Simulation summary

PET-OMat-S (machine-learned potential) gives Ba2CaSnTe4 [P2/m] a unit-cell volume of 308.9 Å³, a number of formula units Z of 1 and a volume per atom of 38.61 Å³. r²SCAN+rVV10 predicts that SnSi2P3 [P1] has a unit-cell volume of 270.5 Å³, a number of formula units Z of 2 and a volume per atom of 22.54 Å³. OFR2 gives Pt2ScSn [P4/mmm] a unit-cell volume of 70.29 Å³ and a number of formula units Z of 1. HSE06 gives RuV5 [Cmmm] a unit-cell volume of 155.3 Å³ and a number of atoms in the cell of 12.